Calculations on Cu₅Ge (C2/m) with PET-OMat-S (machine-learned potential) yield a unit cell volume (Z = 2) of 149.4 Å³ and a volume per atom of 12.45 Å³.
With r2SCAN meta-GGA, we obtain for AgMgLiC₄ (C2) a unit cell volume of 208.3 Å³ and a number of atoms in the cell of 14.
With r2SCAN meta-GGA, we obtain for LaZn₄ (I4/mmm) a unit cell volume of 189.1 Å³ and a number of atoms in the cell of 10.
With DFT (PBEsol), we obtain for TiHf₃P₄ (P6̄m2) a unit cell volume of 270.1 Å³, a number of formula units Z of 2 and a volume per atom of 16.88 Å³.
Calculations on GdBaO₆I (P312) with SevenNet-0 (machine-learned potential) yield a unit cell volume (9 atoms) of 158.4 Å³.
With PBE+D3, we obtain for NaCl-type cadmium sulphide a unit cell volume (8 atoms) of 161.8 Å³.
With MACE-MPA-0 (machine-learned potential), we obtain for Cu₂BaB₂ (I4/mmm) a unit cell volume of 166.2 Å³ and a number of formula units Z of 2.
Calculations on Co₈Mn₄V₃Ta (Pm3̄m) with DFT (PBEsol) yield a unit cell volume (Z = 1) of 187.2 Å³.
Calculations on Cs₄Te₂Se₃S (Pm) with r2SCAN+rVV10 yield a unit cell volume (10 atoms) of 365.9 Å³.
With DFT (PBEsol), we obtain for tetragonal germania a unit cell volume of 56.91 Å³ and a number of formula units Z of 2.
With r2SCAN meta-GGA, we obtain for Cs2TaTe3O12 (R-3m) a unit cell volume (hexagonal axes, Z = 3) of 835.4 Å³.
Calculations on Pd₁₃Ca₃Sb₂ (I4/mmm) with r2SCAN meta-GGA yield a unit cell volume of 640.1 Å³ and a number of atoms in the cell of 36.
With r2SCAN meta-GGA, we obtain for SrAg3Zn2 (Cmcm) a unit cell volume of 502.1 Å³ and a number of formula units Z of 4.
With r2SCAN+rVV10, we obtain for SnLi₂Se₃ (P6₃22) a unit cell volume (12 atoms) of 241.4 Å³.
Calculations on ZnHg₄S₅ (I4̄m2) with HSE06 hybrid DFT yield a unit cell volume (20 atoms) of 493.1 Å³ and a volume per atom of 24.65 Å³.
With rVV10, we obtain for 1T-niobium ditelluride a unit cell volume (Z = 1) of 83.80 Å³.
Calculations on CrBiO₄F (P2₁/c) with r2SCAN+U yield a unit cell volume of 396.2 Å³, a number of atoms in the cell of 28 and a volume per atom of 14.15 Å³.
With r2SCAN meta-GGA, we obtain for Bi₂HgTa₅ (P4/mmm) a unit cell volume of 184.0 Å³ and a number of atoms in the cell of 8.
Calculations on InKP₂S₇ (C2) with r2SCAN+rVV10 yield a unit cell volume (22 atoms) of 541.6 Å³.
Calculations on RuV₂ (P3̄m1) with HSE06 hybrid DFT yield a unit cell volume of 77.86 Å³ and a number of formula units Z of 2.
With r2SCAN meta-GGA, we obtain for RhScSi (Pnma) a unit cell volume of 190.9 Å³, a number of atoms in the cell of 12 and a volume per atom of 15.91 Å³.
With DFT (PBEsol), we obtain for VHf₆Sb₂ (P6̄2m) a unit cell volume (Z = 1) of 184.5 Å³.
Calculations on AlB₃N₂P₂ (P6̄m2) with rev-vdW-DF2 yield a unit cell volume (8 atoms) of 107.6 Å³.
Calculations on C₆N₄ (TCNE) (P2₁/c) with r2SCAN+D3(BJ) yield a unit cell volume of 296.5 Å³, a number of formula units Z of 2 and a volume per atom of 14.82 Å³.
With rev-vdW-DF2, we obtain for BiF₃ (bismuth fluoride) (Cmcm) (remark: doubtful: two programs disagree under rev-vdW-DF2) a unit cell volume of 218.4 Å³, a number of formula units Z of 4 and a volume per atom of 13.65 Å³.
With r2SCAN meta-GGA, we obtain for TcAsP3 (P-1) a unit cell volume of 168.1 Å³, a number of atoms in the cell of 10 and a volume per atom of 16.81 Å³.
Calculations on CuInSTe (I212121) with PET-OMAD-S (machine-learned potential) yield a unit cell volume of 399.1 Å³ and a number of formula units Z of 4.
Calculations on Al₂MoNaF₆ (Fm3̄m) with HISS yield a unit cell volume (40 atoms) of 627.8 Å³.
Calculations on Sc2Re (Pm) with r2SCAN meta-GGA yield a unit cell volume (Z = 24) of 1521 Å³.
Calculations on 1T-vanadium ditelluride (P3̄m1) with r2SCAN+D3(BJ) yield a unit cell volume of 76.77 Å³ and a number of formula units Z of 1.
With EAM (force field), we obtain for Co₂TaTi (P4/mmm) a unit cell volume of 56.12 Å³, a number of atoms in the cell of 4 and a volume per atom of 14.03 Å³.
With r2SCAN meta-GGA, we obtain for Sn₂CoNiPd₄ (Pmmm) a unit cell volume of 120.7 Å³ and a number of atoms in the cell of 8.